Calculated properties

At the r²SCAN level, Ruddlesden-Popper Ca3Ti2O7 shows a constant-volume heat capacity at 50 K of 26 J/(mol K), a constant-volume heat capacity at 100 K of 92 J/(mol K), a constant-volume heat capacity at 200 K of 190 J/(mol K), a constant-volume heat capacity at 298 K of 235 J/(mol K), a constant-volume heat capacity at 600 K of 280 J/(mol K) and a constant-volume heat capacity at 1000 K of 292 J/(mol K). Measurements on Ca3Ti2O7 (Cmc21) find a heat capacity of 239.59 J/(mol K) (298 K).
According to r²SCAN, KBeF3 [P212121] has a constant-volume heat capacity at 50 K of 26.5 J/(mol K), a constant-volume heat capacity at 100 K of 53.0 J/(mol K), a constant-volume heat capacity at 200 K of 81.0 J/(mol K), a constant-volume heat capacity at 298 K of 96.0 J/(mol K), a constant-volume heat capacity at 600 K of 114.5 J/(mol K) and a constant-volume heat capacity at 1000 K of 120.5 J/(mol K).